brezinaite (Cr3S4) in C2/m
functional: DFT-r2SCAN
magnitude of the spin polarization at the Fermi level: 99 %

CsCl-type KH in Pm-3m
functional: DFT-HSE06
calculated direct gap E_g^dir: 4.69 eV

trigonal PdAuInGe in P3m1
functional: DFT-PBE
volume: 20 Å³/atom

orthorhombic NaSbBF7 in Pmn2_1
functional: DFT-PBE
calculated direct gap E_g^dir: 5.66 eV

orthorhombic SnNiGd in Pnma
functional: DFT-r2SCAN
ρ_calc: 8.98 g/cm³
E_coh per atom: 4.63 eV per atom
DOS at the Fermi level: 0.57 per eV per atom

orthorhombic MnO in Cmc2_1
functional: r2SCAN+U
ρ_calc: 4.46 g/cm³
E_compound − E_competing phases: -59 meV per atom
measured: MnO (Fm-3m): density 5.39 g/cm³ (single crystal, 298 K)

monoclinic MgB2O4 in C2/c
functional: DFT-HSE06
calculated direct gap E_g^dir: 9.00 eV

orthorhombic CaLiP in Pnma, start: r²SCAN
functional: GW (G0W0 from r2SCAN)
calculated electronic band gap: 2.5 eV

triclinic Si8BAs in P1, compare: mixture
functional: DFT-PBE
DFT-PBE atomic volume: 18.82 Å³/atom
GGA-PBE formation energy E_form: 0.001 eV per atom

MgZnTe2 in P-4m2
functional: DFT-PBEsol
electron band mass: 0.13 mₑ

cubic InSc3
functional: DFT-PBE
electronic density of states near the Fermi level (within about 0.2 eV): 1.869 states/eV per atom
⟨v_F⟩: 1.692 10⁵ m/s
Hill shear modulus: 33.10 GPa
Young's modulus (Voigt–Reuss–Hill average): 84.15 GPa
C11: 93.88 GPa
C12: 45.03 GPa

beryllium-doped BP with a dopant concentration of 10^18.5 cm⁻³, annealed at 575 °C after growth at 900 °C, an anion share of 0.25 and a hydrogen partial pressure of 10^−3 bar
functional: VASP (PBEsol with hybrid band edges)
log₁₀ of the free-hole density n_h in cm⁻³: 18.23
log₁₀(compensating charge density/cm⁻³): 13.54
thermodynamic supersaturation: -0.0173 eV

tetragonal Ir2TaZr in P4/mmm
functional: DFT-PBE
formation energy per atom: -0.7 eV per atom

Al3AsSb2 in P3m1, +3% uniaxial strain along [0001]
functional: LAK
hole effective mass m_h* harmonically averaged over directions: 0.211 mₑ
strain energy: 8.710 meV per atom
stress along the uniaxial loading direction (positive for tension): 3.257 GPa

rock-salt ScSb, (110) in-plane biaxial strain of -0.5%
functional: DFT (LDA)
calculated electronic band gap: 0.0 eV

L12 Pd3Ti in Pm-3m, lattice parameters set to TiZn3 values
functional: DFT-PBE
remark: without LO-TO splitting
highest optical phonon frequency at Γ: 206 cm⁻¹